- usovite (Al<sub>2</sub>MgCaBa<sub>2</sub>F<sub>14</sub>): G0W0 from r²SCAN, before the exciton calculated E<sub>g</sub> (G0W0, no excitonic correction) 12.20 eV
- TlTiF<sub>5</sub> (thallium titanium fluoride) (space group Pnma): G0W0 from r²SCAN, before the exciton calculated E<sub>g</sub> (G0W0, no excitonic correction) 7.17 eV